Computed values

With r2SCAN+rVV10, we obtain for SrAg2GeTe4 [I222] a G of 12.6 GPa, a Young's modulus E of 33.6 GPa, a Poisson's ratio of 0.33, a ρ of 6.04 g cm⁻³, a B of 31.1 GPa and a universal anisotropy index A^U of 0.91.
With r2SCAN, we obtain for Sc2NiPdC [P4/mmm] a minimum nickel–carbon bond distance d_min of 1.80 Å, a minimum scandium–carbon bond distance d_min of 2.28 Å and a minimum scandium–palladium bond distance d_min of 2.90 Å.
With r2SCAN+rVV10, we obtain for a film of fcc Cu(111) on hexagonal PrBr3(10-10) (remark: this method failed a lab check: work of separation) a work per unit area to separate the interface into two free surfaces of 0.316 J m-2.
Calculations on Ag on amorphous HfO2 with r2SCAN (remark: a learned potential made the glass; this method failed a lab check: effective work function on HfO₂) yield an EWF of 4.001 eV.
Calculations on Ga2Au4Zr [R-3m] with r2SCAN yield a lightness (L*) of 78, a color coordinate a* of 2, a CIE 1976 b* coordinate of 0.00 and a C* (CIELAB color) of 2.
Calculations on NbCl5 [P21/c] with r2SCAN+rVV10 yield a zz component of the Nb electric-field-gradient tensor in its principal axis system of -9.33 ×10²¹ V/m², an electric field gradient asymmetry η at the niobium nucleus of 0.39, a Nb quadrupolar coupling constant CQ (absolute value) of 72.2 MHz and a frequency of the uppermost Nb NQR line of 11.9 MHz.
Calculations on Al vacancy in chalcopyrite AgAlSe2 [I-42d] with r2SCAN with HSE06 band edges yield a (2-/3-) triple acceptor level above the valence band of 1.73 eV and a (2-/3-) triple acceptor level below the conduction band of 0.58 eV.
Calculations on Ta2NiSe7 [C2/m] with r2SCAN+rVV10 yield a zz component of the Ni electric-field-gradient tensor in its principal axis system of -5.67 ×10²¹ V/m², an electric field gradient asymmetry η at the nickel nucleus of 0.29, a Ni quadrupolar coupling constant CQ (absolute value) of 22.2 MHz and a frequency of the uppermost Ni NQR line of 11.3 MHz.
Calculations on ordered Zr0.25Ti1.75C [Pm] with r2SCAN yield an a-axis lattice constant of 5.209 Å, a cell length b of 6.229 Å and a length of lattice vector c of 5.388 Å.
With r2SCAN, we obtain for Zr5Pb3P [P63/mcm] a reflectance at 450 nm of 44 %, a reflectance at 550 nm of 51 %, a reflectance at 633 nm of 52 % and a reflectance at 650 nm of 53 %.
Calculations on HfN [P63/mmc] with r2SCAN yield a magnetic moment of 0.00 μB/atom.
Calculations on a (100) slab of Bi3V [Cmce] with r2SCAN+rVV10 yield a surface formation energy of 0.28 J m-2.
Calculations on TiMn6O12 [P-1] with r2SCAN+U yield a volume of 10.1 Å³ per atom.
With r2SCAN+U+rVV10, we obtain for TiOI [Pmmn] a minimum titanium–oxygen bond distance d_min of 1.97 Å and a minimum titanium–iodine bond distance d_min of 2.78 Å.
Calculations on PbTiMg2 [C2/m] with PBEsol+DMFT yield a largest paramagnetic-state d-shell local moment at long times of 0.850 μ_B, a max. d-shell μ_inst of 1.945 μ_B and a quasiparticle mass enhancement of 1.757.
With HSE06, we obtain for the La_Hf–La_Zr complex in ordered Hf0.5Zr0.5O2 [Pc] (ordered alloy) (remark: the host may rearrange around La_Hf–La_Zr(+2); the host may rearrange around La_Hf(+2); the host may rearrange around La_Zr(+2)) an Eb (positive if bound) for Fermi level at the host's own trapped hole's level of 0.65 eV.
With r2SCAN+rVV10, we obtain for P63/mmc C(0001) on P63/mmc BN(0001) a closest atomic contact across the interface of 3.35 Å and an interface dipole potential step ΔV of -0.08 eV.
Calculations on Y2Pd6Ge [P-3m1] with r2SCAN yield a zz component of the Ge electric-field-gradient tensor in its principal axis system of -8.47 ×10²¹ V/m², an electric field gradient asymmetry η at the germanium nucleus of 0.00, a Ge quadrupolar coupling constant CQ (absolute value) of 40.2 MHz and a frequency of the uppermost Ge NQR line of 6.69 MHz.
With r2SCAN, we obtain for Ga4CuPdY2 [Amm2] an energy below which phonons contribute half of the electrical resistivity at 77 K of 13 meV.
With r2SCAN+U+rVV10, we obtain for AuMnK2Br6 [I4/m] a computed lowest direct bandgap of 0.56 eV and a computed fundamental gap including spin–orbit effects of 0.41 eV.
Calculations on AuNi5 [P4/mmm] with LDA yield an electronic density of states near the Fermi level (within about 0.2 eV) of 1.670 states/eV per atom, a spin polarization around the Fermi energy of -75.64 % and a maximum site-projected spin moment of 0.601 μ_B.
With r2SCAN, we obtain for ZnPd7Sb2 [I4/mmm] a volume of 17.3 Å³ per atom.
With r2SCAN, we obtain for HgAs2 [Pna21] (temperature: 300) a κph ∥ c (300 K, BTE, r2SCAN) of 0.99 W m-1 K-1.
With r2SCAN, we obtain for spinel TiCrCuS4 [Imma] a plasma frequency of 0.32 eV, a √⟨v_F²⟩ of 1.87 ×10⁵ m/s, a resistivity–mean free path product (ρλ) of 974 ×10⁻¹⁶ Ω m², a smallest principal plasma frequency of 0.21 eV, a highest plasma frequency ωp in any direction of 0.42 eV and a ρ × λ (best axis) of 583 ×10⁻¹⁶ Ω m².
With PET-OMAD-S (machine-learned potential), we obtain for InAlGaAs2P [Cm] a G_VRH of 32.49 GPa, a Young's modulus E in the Hill approximation of 83.48 GPa, a maximum zone-centre phonon frequency ω_max of the modelled cell of 368.4 cm^-1, an enthalpy of mixing ΔH_mix from the P3m1 end members InAl2As2P and InGa2As2P of 1.906 meV per atom, a polycrystalline Poisson's ratio ν (Hill average) of 0.285 and an empirically estimated Vickers hardness of 4.905 GPa.
Calculations on CoCd4 [I4/m] with PBEsol yield an electronic density of states near the Fermi level (within about 0.2 eV) of 0.488 states/eV per atom.
Calculations on NiPa2Si3 [Pmm2] with r2SCAN yield a plasma frequency of 2.65 eV, a √⟨v_F²⟩ of 2.15 ×10⁵ m/s, a resistivity–mean free path product (ρλ) of 16.4 ×10⁻¹⁶ Ω m², a smallest principal plasma frequency of 1.99 eV, a highest plasma frequency ωp in any direction of 3.12 eV and a ρ × λ (best axis) of 13.0 ×10⁻¹⁶ Ω m².
Calculations on NpCr2Li3S6 [C2/m] with r2SCAN yield a formation energy from the elements of -1.46 eV/atom.
With r2SCAN, we obtain for Ti12PdIn3 [P4/mmm] a formation energy from the elements of -0.19 eV/atom.
Calculations on Mo3V [Fm-3m] with r2SCAN yield a small-sphere absorption in water over the 400–700 nm range of 9.7 μm²/μm³ and a small-sphere absorption in water over the 700–1350 nm range of 3.7 μm²/μm³.
Calculations on a random alloy of CaV0.75Sc1.25O4 [P21/c] with r2SCAN+U yield a mixing enthalpy ΔH_mix of 10.5 meV per atom, a regular-solution coefficient of the mixing energy of 0.157 eV per shared site, a ρ of 4.17 g cm⁻³ and a relative excess volume V^E/V_Vegard of 0.1 %.
Calculations on the (001) surface of CuIn4SbF20 [P-1] with HSE06, as a correction to r2SCAN+rVV10 yield a surface ionization energy (HSE06) of 12.34 eV and a HSE06 electron affinity of the most stable surface of 9.11 eV.